Calculated properties

1. W2CoNiSi2 (space group Amm2): DFT (r2SCAN) shear modulus 170.6 GPa, Young's modulus 430 GPa
2. CaUO4 (space group R-3m): r2SCAN+rVV10 shear modulus 70 GPa, Young's modulus 184 GPa
3. MgNiGe (space group No. 62): DFT (r2SCAN) shear modulus 45 GPa, Young's modulus 119 GPa
4. MnUF6 (space group R-3): r2SCAN+rVV10 shear modulus 14 GPa, Young's modulus 35 GPa
5. RbSnS₄ (space group No. 14): r2SCAN+rVV10 shear modulus 12 GPa, Young's modulus 30 GPa
6. CsAu (space group No. 221): r2SCAN+rVV10 shear modulus 9 GPa, Young's modulus 23 GPa
7. BiAuTe₂ (space group No. 156): r2SCAN+rVV10 shear modulus 11 GPa, Young's modulus 32 GPa
8. YCr2Si2 (space group I4/mmm): DFT (r2SCAN) shear modulus 71 GPa, Young's modulus 172 GPa